Calculated properties

When Np(PO4)Cl (space group C2/m) is calculated with r2SCAN+U, the electrons per atom (filled shells, O 2p) is 4.9, the band centre from the valence band top (filled shells, O 2p) is -3.28 eV, the electrons per atom (filled shells, Cl 3p) is 5.3 and the band centre from the valence band top (filled shells, Cl 3p) is -1.41 eV. We ran HSE06 hybrid DFT on ordered Cs0.5Rb0.5AuO (space group Amm2) and found that its calculated band gap is 2.38 eV. When UMn (space group Fd-3m) is calculated with GGA-PBEsol, the shear modulus is 82 GPa and the Young's modulus is 212 GPa. We ran DFT-LDA on Li3AgGe2O6 (space group P21) (remark: doubtful: it includes the strain energy of another functional's geometry) and found that its formation energy is -1.88 eV per atom. When the Pd-In-Al compound Pd8In2Al (space group Immm) is calculated with r2SCAN meta-GGA, the permittivity at 633 nm (ε1) is -9.3 and the permittivity at 633 nm (ε2) is 16. We ran DFT-LDA on Ba3Au4Cu2 (space group C2/m) (remark: doubtful: it includes the strain energy of another functional's geometry) and found that its formation energy is -0.43 eV per atom. We ran HSE06 hybrid DFT on the point defect V_O in O-Zn-Sn glass (20 at.% Zn and 20 at.% Sn, balance O) (remark: this method missed its lab check; a learned potential made the glass; only 3 of 6 sites gave a value; often inside a band) and found that its standard deviation over sites of the vertical level above valence band (charge +1 to 0) is 0.17 eV. We ran MACE-MPA-0 (machine-learned potential) on the Ta-Mn-Zn compound Ta3Mn8Zn (space group P3m1) and found that its formation energy is -0.20 eV per atom. We ran r2SCAN+rVV10 on TlAg2RuCl6 (space group R-3) and found that its calculated least direct gap is 0.50 eV and its calculated band gap with spin-orbit coupling is 0.36 eV. We ran r2SCAN meta-GGA on the Ag-Au-Sn compound Ag2Au2Sn (space group P4/mbm) and found that its unscreened plasma energy of free electrons is 6.30 eV, its least unscreened plasma energy over polarisations is 6.15 eV, its lowest plasmon is 10.71 eV, its plasmonic quality −ε1/ε2 at 633 nm is 1.5, its sunlight absorbed by an opaque piece is 20 % and its daylight through a 10 nm film is 29 %. When CsKPbO3 (cesium potassium lead oxide) (space group C2/c) is calculated with HSE06 hybrid DFT, the calculated band gap is 2.86 eV. We ran r2SCAN+U on GaAlGeO5 (space group P-1) (spin-restricted) and found that its formation energy is -2.43 eV per atom. We ran r2SCAN+rVV10 on AlS (aluminum sulfide) (space group P63/mmc) and found that its exfoliation energy is 14.6 meV/Å², its exfoliation energy is 40 meV/atom, its layer ionisation energy is 6.40 eV and its layer electron affinity is 4.02 eV. We ran r2SCAN+rVV10 on C12H23PSe (space group P-1) and found that its distance to the next valence band is 0.00 eV. We ran GFN1-xTB (tight binding) on corundum-type Ga2O3 (ε_biax = +1.2% in the (10-10) plane) and found that its energy relative to the unstrained cell is 1.395 meV/atom and its mean in-plane stress, positive in tension is 1.557 GPa. When the Ca-Cu-Zn-Ga compound CaCuZnGa2 (space group I-4m2) is calculated with r2SCAN meta-GGA, the shear modulus is 28.1 GPa, the Young's modulus is 74.7 GPa, the Poisson ratio is 0.33, the density is 5.64 g/cm³, the hydrostatic bulk modulus is 71.7 GPa and the universal anisotropy index is 0.40.